DFT results

Q: What does r2SCAN+rVV10 give for LaYGa2O6 (space group I-4)?
A: The magnetic moment is 0.00 μB per formula unit.